Computed values

Formula & Symmetry & Functional & Result \\
\hline
Ti-Ru compound Ti5Ru3 & No. 229 & mBEEF & unit cell volume 237.4 Å³; number of atoms in the cell 16 \\
CuIrS2 & P1 & r²SCAN & unit cell volume 133.7 Å³; number of formula units Z 2; volume per atom 16.71 Å³ \\
Sr2CaSnSe4 & P2/m & r²SCAN+rVV10 & unit cell volume (8 atoms) 228.6 Å³ \\
Ga3N2P & Imm2 & PET-OMAD-S (machine-learned potential) & unit cell volume 166.1 Å³; number of formula units Z 2 \\
chalcopyrite-type zinc silicon phosphide & - & r²SCAN+rVV10 & unit cell volume (16 atoms) 300.3 Å³ \\
K3VO4 & P213 & r²SCAN & unit cell volume 565.1 Å³; number of atoms in the cell 32; volume per atom 17.66 Å³ \\
Pb2CGe & No. 156 & rev-vdW-DF2 & volume of the unit cell (Z = 3) 289.3 Å³; volume per atom 24.11 Å³ \\
CuBiOTe & No. 129 & MACE-MPA-0 (machine-learned potential) & volume of the unit cell (8 atoms) 160.3 Å³ \\